Computed values

r2SCAN gives Mg2CuGa3 (Pmm2) a compression modulus of 64 GPa. r2SCAN gives CaLa₂PtAl₃Ge₂ (Amm2, orthorhombic) a compression modulus of 75 GPa. r2SCAN predicts that Y₄PtZn (F4̄3m, cubic) has a compression modulus of 62 GPa. r2SCAN gives FePt6Al (P4/mmm) a compression modulus of 249 GPa. r2SCAN predicts that Er₄(Te₄O₁₀)(SO₄)₄ (P1̄, triclinic) has a compression modulus of 27 GPa. r2SCAN predicts that Cs2CaTa6Cl18 (R-3) has a compression modulus of 23 GPa. r2SCAN predicts that CuAuGa₂O₄ (P6̄m2, hexagonal) has a compression modulus of 177 GPa. MACE-MPA-0 (machine-learned potential) predicts that CrNi2Pd (P4/mmm) has a compression modulus of 170 GPa. r²SCAN+rVV10 gives RbSmTe2 (R-3m) a compression modulus of 31 GPa. r2SCAN predicts that LaTa₂Fe₉ (R3̄m, rhombohedral) has a compression modulus of 148 GPa. optB88-vdW gives LaAuAl (P-6m2) a compression modulus of 71 GPa. PET-OMat-S (machine-learned potential) predicts that La6Sb2Bi3As (C2) has a compression modulus of 49 GPa.